First-principles data

formula, space group, case, functional, density of states within about 0.2 eV of the Fermi level [states/eV per atom], mean Fermi velocity [10⁵ m/s]
cubic CdAuSn, No. 216, on the lattice of AgAuSn, HSE06, 0.260, 13.36